{"compound": "Al₄As₃Sb", "space_group": "#215", "method": "r2SCAN+rVV10", "Al RMS displacement per axis at 298 K [Å]": 0.093, "Sb RMS displacement per axis at 298 K [Å]": 0.087, "As RMS displacement per axis at 298 K [Å]": 0.087}
{"compound": "Bi₂CaSrZn", "space_group": "#36", "method": "r2SCAN+rVV10", "Sr RMS displacement per axis at 298 K [Å]": 0.131, "Ca RMS displacement per axis at 298 K [Å]": 0.111, "Zn RMS displacement per axis at 298 K [Å]": 0.125, "Bi RMS displacement per axis at 298 K [Å]": 0.106}
{"compound": "NiAlCr4S8", "space_group": "F-43m", "method": "r²SCAN", "Ni RMS displacement per axis at 298 K [Å]": 0.086, "Al RMS displacement per axis at 298 K [Å]": 0.077, "Cr RMS displacement per axis at 298 K [Å]": 0.074, "S RMS displacement per axis at 298 K [Å]": 0.077}
{"compound": "Cr₄CuMnSe₈", "space_group": "#216", "method": "r²SCAN", "Cu RMS displacement per axis at 298 K [Å]": 0.105, "Mn RMS displacement per axis at 298 K [Å]": 0.096, "Cr RMS displacement per axis at 298 K [Å]": 0.088, "Se RMS displacement per axis at 298 K [Å]": 0.089}
{"compound": "PrTe₂Tl", "space_group": "#166", "method": "r2SCAN+rVV10", "Tl RMS displacement per axis at 298 K [Å]": 0.151, "Pr RMS displacement per axis at 298 K [Å]": 0.102, "Te RMS displacement per axis at 298 K [Å]": 0.104}
{"compound": "γ-CK₂O₃", "method": "r²SCAN", "K RMS displacement per axis at 298 K [Å]": 0.143, "C RMS displacement per axis at 298 K [Å]": 0.114, "O RMS displacement per axis at 298 K [Å]": 0.152}
{"compound": "3R-MoS2", "space_group": "R3m", "method": "r2SCAN+rVV10", "Mo RMS displacement per axis at 298 K [Å]": 0.065, "S RMS displacement per axis at 298 K [Å]": 0.076}
{"compound": "B₂Ba₂O₆Sr", "space_group": "#166", "method": "r²SCAN", "Ba RMS displacement per axis at 298 K [Å]": 0.098, "Sr RMS displacement per axis at 298 K [Å]": 0.084, "B RMS displacement per axis at 298 K [Å]": 0.088, "O RMS displacement per axis at 298 K [Å]": 0.112}
{"compound": "AgO₆PtSr₂", "space_group": "#14", "method": "r²SCAN", "Ag RMS displacement per axis at 298 K [Å]": 0.078, "Sr RMS displacement per axis at 298 K [Å]": 0.094, "Pt RMS displacement per axis at 298 K [Å]": 0.069, "O RMS displacement per axis at 298 K [Å]": 0.102}
{"compound": "Ba3FeRu2O9", "space_group": "P63/mmc", "method": "r2SCAN+U", "Ba RMS displacement per axis at 298 K [Å]": 0.080, "Fe RMS displacement per axis at 298 K [Å]": 0.068, "Ru RMS displacement per axis at 298 K [Å]": 0.057, "O RMS displacement per axis at 298 K [Å]": 0.083}
{"compound": "CuNSZr", "space_group": "#166", "method": "r²SCAN", "Cu RMS displacement per axis at 298 K [Å]": 0.118, "Zr RMS displacement per axis at 298 K [Å]": 0.062, "N RMS displacement per axis at 298 K [Å]": 0.069, "S RMS displacement per axis at 298 K [Å]": 0.083}
{"compound": "GaNiTa", "space_group": "#216", "method": "r²SCAN", "Ta RMS displacement per axis at 298 K [Å]": 0.056, "Ni RMS displacement per axis at 298 K [Å]": 0.059, "Ga RMS displacement per axis at 298 K [Å]": 0.063}